RbNaTeO4 in P63 / r2SCAN shifted to the HSE06 gap / onset of direct absorption at 1 per μm 5.15 eV / theoretical onset above band gap 0.50 eV / onset of direct absorption at 10 per μm 5.39 eV / direct absorption at 589 nm 0.00 per μm / efficiency of an ideal solar cell 0.5 μm thick by direct absorption 0.0 %
Bi4Pt4Ti3 in I-42m / r2SCAN shifted to the HSE06 gap / refractive index at long wavelengths 4.58 / electronic permittivity 20.9 / refractive index at 589 nm 5.29 / birefringence at long wavelengths 0.189 / birefringence at 589 nm 0.064 / onset of direct absorption at 1 per μm 1.41 eV
Heusler Au2InTm / r²SCAN / absorption of a small sphere in water (400 to 700 nm) 29 μm²/μm³ / absorption of a small sphere in water (700 to 1350 nm) 2.7 μm²/μm³
BCuGaNaO4 in I-4, lattice parameters set to CuAgGaBO4 values / MACE-MPA-0 (machine-learned potential) / lowest optical phonon at the zone centre (negative if imaginary) 50.91 cm⁻¹
BrClH2Mn2O2 in P3m1 / HSE / sizes of the largest moments within atomic spheres (Mn) 4.27 μB
α-Al2O3 in R-3c, vacancy-carbon pair (Va(Al)–C(Al)) / HSE (remark: shallow levels aren't counted) / highest stable charge 3 e
AgCo4Zr in F-43m / r²SCAN / states at the Fermi level 1.01 per eV per atom
Ge2O7Y2 in C2/m, +2% (001) biaxial strain / HSE (remark: doubtful: two programs disagree under PBEsol) / lowest optical phonon at the zone centre (negative if imaginary) 58.72 cm⁻¹